DFT results

WC run on body-centered cubic Au finished: unit cell volume = 34.97 Å³, number of atoms in the cell = 2
OFR2 run on Fe7C3 [Pnma] finished: unit cell volume (Z = 4) = 356.4 Å³
r2SCAN run on CuGaTeS [Cc] finished: unit cell volume = 361.8 Å³, number of formula units Z = 4
r2SCAN run on KBe2(BO3)F2 [R-3c] finished: unit cell volume (hexagonal axes) = 628.6 Å³, number of formula units Z = 6, volume per atom = 11.64 Å³
r2SCAN run on tetragonal Na₂PbSe₄Si [#121] finished: unit cell volume = 433.3 Å³, number of formula units Z = 2
PBE run on tetragonal MnNaP [#129] finished: unit cell volume (Z = 2) = 99.85 Å³
r2SCAN run on monoclinic Hf₂NiS₄ [#8] finished: unit cell volume (Z = 2) = 265.7 Å³
MACE-MPA-0 (machine-learned potential) run on tetragonal Cs₂GaI₆Li [#123] (remark: doubtful: it relaxed to a cell whose proportions differ from the given one's by over 8%) finished: unit cell volume = 438.5 Å³, number of formula units Z = 1, volume per atom = 43.85 Å³
PET-OMAD-S (machine-learned potential) run on Pd3Au2Sn3 [R-3m] finished: unit cell volume (hexagonal axes) = 435.1 Å³, number of formula units Z = 3
PBE+D3(BJ) run on tetragonal Ca₂N₂Zn [#139] finished: unit cell volume (Z = 2) = 157.6 Å³, volume per atom = 15.76 Å³
vdW-DF2 run on tetragonal AgKSe [#129] finished: unit cell volume (6 atoms) = 173.1 Å³
r2SCAN run on tetragonal CoRuTa₂ [#123] (remark: not the ground state; doubtful) finished: unit cell volume = 60.47 Å³, number of atoms in the cell = 4, volume per atom = 15.12 Å³